Computed values

ScTiAl6 (#123) by r2SCAN meta-GGA -> scandium electric field gradient (Vzz) 0.97 ×10²¹ V/m², electric field gradient asymmetry η at the scandium nucleus 0.00, Sc quadrupolar coupling magnitude 5.14 MHz, Sc NQR frequency ν_NQR (highest line) 1.10 MHz, titanium electric field gradient (Vzz) -0.84 ×10²¹ V/m², electric field gradient asymmetry η at the titanium nucleus 0.00
BaAlAs2 (#71) by r²SCAN+rVV10 -> barium electric field gradient (Vzz) 9.65 ×10²¹ V/m², electric field gradient asymmetry η at the barium nucleus 0.27, Ba quadrupolar coupling magnitude 55.1 MHz, Ba NQR frequency ν_NQR (highest line) 27.9 MHz, aluminum electric field gradient (Vzz) 1.62 ×10²¹ V/m², electric field gradient asymmetry η at the aluminum nucleus 0.85
RbLiNp2S4 (#63) by r2SCAN meta-GGA -> energy above the ground-state hull 0.0 meV per atom, cohesive energy 4.81 eV per atom, theoretical density 5.61 g/cc
amorphous Al0.57Si0.33Y0.1O1.67 by r²SCAN+rVV10 (remark: a learned potential made the glass) -> mean Born effective charge of aluminum 2.76 e, mean Born effective charge of oxygen -1.79 e, mean Born effective charge of silicon 3.17 e, mean Born effective charge of yttrium 3.57 e
AgZnGaTe3 (C2221) by DD-r²SCANH with spin-orbit coupling -> computed energy gap 1.25 eV
Zr2Ni6Ga (#164) by r2SCAN meta-GGA -> n(Zr 4d) per atom summed over filled states 3.1, band center ε_4d − EF of occupied Zr states -2.72 eV, n(Ni 3d) per atom summed over filled states 8.8, band center ε_3d − EF of occupied Ni states -2.12 eV, n(Ga 4s) per atom summed over filled states 1.2, band center ε_4s − EF of occupied Ga states -7.73 eV
Ba2Ca6Rh (#225) by r2SCAN meta-GGA -> imaginary part of the interband dielectric function at 3 eV 4.0, imaginary part of the interband dielectric function at 5 eV 2.8
HfSe3 (#11), (001) plane strained biaxially by -1.5%, remaining dimensions unchanged by r²SCAN+rVV10 -> computed energy gap 0.25 eV; vs experimental value: unstrained HfSe3 (ZrSe3 type, P21/m): optical gap 1.02 eV (diffuse reflectance spectroscopy)
MgSc2Te4 (#12) by r²SCAN+rVV10 -> theoretical density 5.16 g/cc, cohesive energy 4.22 eV per atom
SrZnOTe (#186), for T = 300 K by r2SCAN meta-GGA -> lattice thermal conductivity along the a axis within a single 100 nm grain 4.1 W/mK, intragranular κ_lat along the b axis (grain size 100 nm) 4.1 W/mK, lattice thermal conductivity along the c axis within a single 100 nm grain 1.6 W/mK
Ti4MnSb2 (I4/mcm) by r2SCAN meta-GGA -> Mn quadrupolar coupling magnitude 12.0 MHz, Mn NQR frequency ν_NQR (highest line) 3.59 MHz, antimony electric field gradient (Vzz) 9.15 ×10²¹ V/m², electric field gradient asymmetry η at the antimony nucleus 0.10, Sb quadrupolar coupling magnitude 120 MHz, Sb NQR frequency ν_NQR (highest line) 36.0 MHz
2H-WS2 (#194) by r²SCAN+rVV10 -> F_vib(50 K) 53 meV per atom, F_vib(100 K) 51 meV per atom, F_vib(200 K) 41 meV per atom, F_vib(298 K) 22 meV per atom, F_vib(600 K) -75 meV per atom, F_vib(1000 K) -261 meV per atom
Hf2Zr3In3 (#71) by r2SCAN meta-GGA -> imaginary part of the interband dielectric function at 3 eV 13, imaginary part of the interband dielectric function at 5 eV 8.7
Ra2LuPoO6 (#225) by r2SCAN meta-GGA -> radium electric field gradient (Vzz) 0.00 ×10²¹ V/m², oxygen electric field gradient (Vzz) 7.53 ×10²¹ V/m², electric field gradient asymmetry η at the oxygen nucleus 0.00, O quadrupolar coupling magnitude 4.66 MHz, O NQR frequency ν_NQR (highest line) 1.40 MHz
SrMgAu (#62) by r2SCAN meta-GGA -> mean Bader basin volume V_Bader of Sr 20.8 Å³, mean Bader basin volume V_Bader of Mg 10.7 Å³, mean Bader basin volume V_Bader of Au 47.4 Å³
LaCu2Ga3 (#191), (10-10) plane strained biaxially by +1.6%, remaining dimensions unchanged by r2SCAN meta-GGA -> frequency of the lowest Γ-point optical mode (negative values denote imaginary frequencies) 84.28 1/cm